Simulation summary

PBE0 run on alpha-Al₂O₃ in R3̄c, Cl_O–Cl_O finished: ε(2+/0) − Ev = 7.46 eV
r2SCAN+rVV10 with HSE06 band edges run on MgCdTeSe in R3m, point defect Nd_Cd (remark: further charges may be stable; 4f levels left out) finished: ε(+/−) − Ev = 1.72 eV, Ec − ε(+/−) = 0.11 eV
HSE06 run on Y₄GeO₈ in Pnma, point defect Mg_Y, site 8d at 0.1 0.01 0.53 finished: ε(2+/+) − Ev = 0.90 eV, Ec − ε(2+/+) = 4.11 eV, ε(+/−) − Ev = 1.38 eV, Ec − ε(+/−) = 3.62 eV
r2SCAN with HSE06 band edges run on Sr₄Hf₃SnO₁₂ in P1̄, point defect Li_Sr, site 2i at 0.01 0.52 0.25 finished: ε(0/−) − Ev = 0.95 eV, Ec − ε(0/−) = 4.98 eV
HSE06 run on Si2N2O in Cmc21, Si vacancy (remark: the host may rearrange around v_Si(-2); v_Si(-3) may not be converged; v_Si can rearrange into a lower defect) finished: ε(2−/3−) − Ev = 3.80 eV, Ec − ε(2−/3−) = 2.81 eV
DD-RSH-CAM run on β-KBiS₂, point defect V_S (remark: further charges may be stable) finished: ε(2+/0) − Ev = 1.73 eV, Ec − ε(2+/0) = 0.63 eV
HSE06 run on alpha-GeSe, point defect N_Se finished: ε(+/0) − Ev = 0.12 eV, Ec − ε(+/0) = 1.25 eV, ε(0/−) − Ev = 0.20 eV, Ec − ε(0/−) = 1.17 eV
PBE0 run on beta-Si3N4 in P63/m, Si vacancy (remark: v_Si(-4) may not be converged; v_Si can rearrange into a lower defect) finished: ε(3−/4−) − Ev = 3.77 eV
HSE06 run on chalcopyrite CdSnAs2 in I-42d, Li on Cd's site finished: ε(0/−) − Ev = 0.02 eV, Ec − ε(0/−) = 0.26 eV
r2SCAN with HSE06 band edges run on Ba₂LaSbO₆ in R3̄, point defect Sb_La finished: ε(2+/0) − Ev = 2.93 eV, Ec − ε(2+/0) = 2.93 eV, ε(0/2−) − Ev = 4.36 eV, Ec − ε(0/2−) = 1.49 eV, ε(2−/4−) − Ev = 4.42 eV, Ec − ε(2−/4−) = 1.44 eV
r2SCAN run on zinc-blende AlAs in F4̄3m, V_Al–Be_Al (remark: the host may rearrange around Be_Al–v_Al(0); Be_Al–v_Al can rearrange into a lower defect) finished: ε(0/2−) − Ev = 0.72 eV
DD-RSH-CAM run on Cu2Al2TeSe3 in C2, Te vacancy finished: ε(2+/0) − Ev = 0.67 eV, Ec − ε(2+/0) = 2.03 eV, ε(0/−) − Ev = 2.03 eV, Ec − ε(0/−) = 0.67 eV, ε(−/2−) − Ev = 2.14 eV, Ec − ε(−/2−) = 0.57 eV
HSE06 run on O₀.₆Y₀.₄ glass, point defect Mo_Y, mean over sites (remark: this method failed its lab check; a learned potential made the glass) finished: ε(3+/2+) − Ev = 2.04 eV, Ec − ε(3+/2+) = 3.16 eV, ε(2+/+) − Ev = 2.75 eV, Ec − ε(2+/+) = 2.44 eV, ε(+/0) − Ev = 3.25 eV, Ec − ε(+/0) = 1.95 eV
DD-RSH-CAM run on TmAgSe2 in P212121, Fe on Tm's site (remark: 4f levels left out) finished: ε(0/−) − Ev = 0.23 eV, Ec − ε(0/−) = 2.06 eV
r2SCAN with HSE06 band edges run on Ba₂PtZrO₆ in Fm3̄m, point defect Nb_Zr (remark: further charges may be stable) finished: ε(+/0) − Ev = 2.40 eV, Ec − ε(+/0) = 0.91 eV
HSE06 run on beta-GeSe₂ in P2₁/c, point defect Ga_Ge, site 4e at 0.33 0.69 0.23 finished: ε(+/−) − Ev = 0.57 eV, Ec − ε(+/−) = 1.95 eV
r2SCAN with HSE06 band edges run on α-BaZn2As2 in Pnma, Pr on Ba's site (remark: further charges may be stable; 4f levels left out) finished: ε(+/0) − Ev = 0.77 eV, Ec − ε(+/0) = 0.01 eV
HSE06 run on HfZrO₄ in Pc, V_Hf–Si_Hf, an ordered alloy (remark: Si_Hf–v_Hf(+1) can rearrange into a lower defect; the host may rearrange around Si_Hf–v_Hf(+1); a lower state of Si_Hf–v_Hf(+1) may be missing; the host may rearrange around Si_Hf–v_Hf(0)) finished: ε(+/0) − Ev = 0.79 eV, Ec − ε(+/0) = 4.79 eV
HSE06 run on ZnTe in F-43m, vacancy of Zn next to a vacancy of Zn (remark: the host may rearrange around v_Zn–v_Zn(0); v_Zn–v_Zn can rearrange into a lower defect) finished: ε(0/2−) − Ev = 0.57 eV, Ec − ε(0/2−) = 1.66 eV
r2SCAN+rVV10 with HSE06 band edges run on Mg₄ZnSe₅ in R3m, point defect Seᵢ (remark: further charges may be stable) finished: ε(2+/0) − Ev = 0.35 eV, Ec − ε(2+/0) = 2.70 eV, ε(0/−) − Ev = 2.75 eV, Ec − ε(0/−) = 0.30 eV, ε(−/2−) − Ev = 2.89 eV, Ec − ε(−/2−) = 0.15 eV
HSE06 run on Sr3AlAs3 in Cmce, Co on Al's site finished: ε(0/−) − Ev = 0.40 eV, Ec − ε(0/−) = 1.18 eV
HSE06 run on SrGaO(BO₃) in Pbam, point defect V_O, site 8i at 0.01 0.23 0.3 (remark: further charges may be stable; By its imaginary polar vibration the perfect crystal would distort at 0 K, and these numbers are for the undistorted form) finished: ε(2+/0) − Ev = 3.35 eV, Ec − ε(2+/0) = 2.25 eV
DD-RSH-CAM run on BiGaTeO₆ in P312, point defect N_O finished: ε(0/−) − Ev = 1.87 eV, Ec − ε(0/−) = 2.56 eV
r2SCAN+rVV10 with HSE06 band edges run on HgIn4P4S in R3m, N on S's site finished: ε(0/−) − Ev = 0.04 eV, Ec − ε(0/−) = 1.13 eV